{"formula": "Pd2Pt5Bi", "sg": "Pbam", "xc": "DFT-r2SCAN", "Vzz(Pd) [×10²¹ V/m²]": -3.87, "ηQ(Pd)": 0.55, "abs(CQ) for Pd [MHz]": 61.8, "highest Pd NQR frequency [MHz]": 17.6, "Vzz(Bi) [×10²¹ V/m²]": -11.4, "ηQ(Bi)": 0.88}
{"formula": "SeW", "sg": "P6_3/m, #176", "xc": "DFT-r2SCAN", "heat of formation [eV per atom]": -0.29}